Simulation summary

## CrB-type YGe, -3.6% uniaxial strain parallel to [100]
optB88-vdW results
remark: doubtful
strain energy E_s: 9.207 meV atom⁻¹

## M'-LuTaO4 (P2/c), -2.4% biaxial strain in the (100) plane
r²SCAN results
strain energy E_s: 12.40 meV atom⁻¹
direction-averaged in-plane stress σ_ip (positive for tension): -7.328 GPa

## TiTaGaC (P-3m1), +3% biaxial strain in the (0001) plane, other dimensions held
MACE-MPA-0 (machine-learned potential) results
strain energy E_s: 29.41 meV atom⁻¹
direction-averaged in-plane stress σ_ip (positive for tension): 10.40 GPa

## BaCO₃ (R3m), -0.5% isotropic strain within the (0001) plane
rev-vdW-DF2 results
strain energy E_s: 0.253 meV atom⁻¹
direction-averaged in-plane stress σ_ip (positive for tension): -0.487 GPa

## SiGe₄C (P3m1), +2.25% strain along [1-100], no Poisson relaxation
HSE06 results
strain energy E_s: 4.799 meV atom⁻¹
uniaxial stress (+ tensile, − compressive): 3.569 GPa

## Pb2SnSSe2 (P-3m1), -1% biaxial strain in the (10-10) plane
optB86b-vdW results
strain energy E_s: 1.497 meV atom⁻¹
direction-averaged in-plane stress σ_ip (positive for tension): -0.830 GPa

## GaAl₃N₄ (P-43m), -0.75% isotropic strain within the (111) plane
PBEsol results
strain energy E_s: 1.991 meV atom⁻¹
direction-averaged in-plane stress σ_ip (positive for tension): -3.666 GPa

## Ge₃N₄ (P31c), +3.6% isotropic strain within the (11-20) plane
LDA results
strain energy E_s: 33.74 meV atom⁻¹
direction-averaged in-plane stress σ_ip (positive for tension): 12.15 GPa

## Pd3AgCu2 (P-3m1), +3.6% shear strain between [11-20] and [0001]
EAM (force field) results
strain energy E_s: 2.048 meV atom⁻¹
shear stress: 1.271 GPa

## Pt₉LiAg₂ (P-3m1), -0.8% isotropic strain within the (0001) plane
SevenNet-0 (machine-learned potential) results
strain energy E_s: 1.573 meV atom⁻¹
direction-averaged in-plane stress σ_ip (positive for tension): -2.060 GPa

## Rb₅AuI₄ (I4/mmm), +1% isotropic strain within the (001) plane
optPBE-vdW results
strain energy E_s: 0.879 meV atom⁻¹
direction-averaged in-plane stress σ_ip (positive for tension): 0.288 GPa

## La3Rh4Ge4 (Immm), -3% biaxial strain in the (001) plane
PET-OMAD-S (machine-learned potential) results
strain energy E_s: 15.47 meV atom⁻¹
direction-averaged in-plane stress σ_ip (positive for tension): -4.651 GPa

## NaLa2TaO6 (P21/c), -0.8% biaxial strain in the (010) plane
r2SCAN+SOC results
strain energy E_s: 0.993 meV atom⁻¹
direction-averaged in-plane stress σ_ip (positive for tension): -1.452 GPa

## Ni₃Cu₃Ga₂ (Pmmm), +1.5% isotropic strain within the (010) plane
PET-OMat-S (machine-learned potential) results
strain energy E_s: 3.006 meV atom⁻¹
direction-averaged in-plane stress σ_ip (positive for tension): 2.622 GPa

## Ga₂AlB₂As₅ (Cm), -0.5% isotropic strain within the (010) plane
MACE-MPA-0 (machine-learned potential) results
strain energy E_s: 0.459 meV atom⁻¹
direction-averaged in-plane stress σ_ip (positive for tension): -0.768 GPa

## rocksalt AlN, -3% isotropic strain within the (110) plane
r2SCAN+rVV10 results
strain energy E_s: 36.07 meV atom⁻¹
direction-averaged in-plane stress σ_ip (positive for tension): -24.71 GPa

## MoN (P6₃/mmc), -1.5% biaxial strain in (11-20), no Poisson relaxation
r²SCAN results
remark: doubtful
strain energy E_s: 13.46 meV atom⁻¹

## Sr3Ta2O8 (R-3m), +1% uniaxial strain along [1-100]
PBEsol results
strain energy E_s: 0.270 meV atom⁻¹
uniaxial stress (+ tensile, − compressive): 0.721 GPa

## hexagonal BN, +2.4% isotropic strain within the (0001) plane
r2SCAN+rVV10 results
strain energy E_s: 33.17 meV atom⁻¹
direction-averaged in-plane stress σ_ip (positive for tension): 24.36 GPa

## RbAu₂PSe₄ (I222), +2.25% isotropic strain within the (001) plane
PET-MAD-S 1.6 (machine-learned potential) results
strain energy E_s: 4.477 meV atom⁻¹
direction-averaged in-plane stress σ_ip (positive for tension): 1.072 GPa

## W, -0.5% uniaxial strain parallel to [111]
GFN1-xTB (tight binding) results
strain energy E_s: 0.540 meV atom⁻¹
uniaxial stress (+ tensile, − compressive): -2.161 GPa

## AlB₂N₃ (Imm2), -0.5% uniaxial strain parallel to [010]
PBEsol results
strain energy E_s: 0.338 meV atom⁻¹
uniaxial stress (+ tensile, − compressive): -2.884 GPa

## BaSr₂Ti₃O₉ (P-3m1), +2.4% biaxial strain in (0001), no Poisson relaxation
rigid-ion Morse (force field) results
strain energy E_s: 17.50 meV atom⁻¹
direction-averaged in-plane stress σ_ip (positive for tension): 8.892 GPa

## InGa4P4Sb (R3m), +6.75% shear strain between [11-20] and [1-100]
PET-MAD-S 1.6 (machine-learned potential) results
strain energy E_s: 13.72 meV atom⁻¹
shear stress: 2.854 GPa

## CdGaSbTe (R3m), +2.25% isotropic strain within the (0001) plane
LDA results
strain energy E_s: 8.632 meV atom⁻¹
direction-averaged in-plane stress σ_ip (positive for tension): 1.976 GPa

## Fe₂Si (P-3m1), +0.75% shear, axes [0001] and [11-20]
CHGNet 0.3.0 (machine-learned potential) results
strain energy E_s: 0.046 meV atom⁻¹
shear stress: 0.191 GPa

## Al2O3 (R3m), +3% biaxial strain in the (0001) plane
BLYP+D3(BJ) results
strain energy E_s: 25.41 meV atom⁻¹
direction-averaged in-plane stress σ_ip (positive for tension): 13.71 GPa

## Ag₂HgGeS₂Te₂ (C2), -4.5% strain along [010], no Poisson relaxation
PBEsol results
strain energy E_s: 9.123 meV atom⁻¹
uniaxial stress (+ tensile, − compressive): -2.421 GPa

## Sn₂GeSi₂ (R-3m), -1.6% isotropic strain within the (0001) plane
PET-MAD-S 1.6 (machine-learned potential) results
strain energy E_s: 5.207 meV atom⁻¹
direction-averaged in-plane stress σ_ip (positive for tension): -1.994 GPa

## NbAg₃ (P4/nmm), -0.5% uniaxial strain parallel to [001]
PET-OMat-S (machine-learned potential) results
strain energy E_s: 0.105 meV atom⁻¹
uniaxial stress (+ tensile, − compressive): -0.372 GPa

## LuScSi (I4/mmm), -1% isotropic strain within the (001) plane
CHGNet 0.3.0 (machine-learned potential) results
strain energy E_s: 1.343 meV atom⁻¹
direction-averaged in-plane stress σ_ip (positive for tension): -0.985 GPa

## InGa₅AsSb₅ (P3m1), +2.4% strain along [0001], no Poisson relaxation
PET-OMat-S (machine-learned potential) results
strain energy E_s: 4.844 meV atom⁻¹
uniaxial stress (+ tensile, − compressive): 2.080 GPa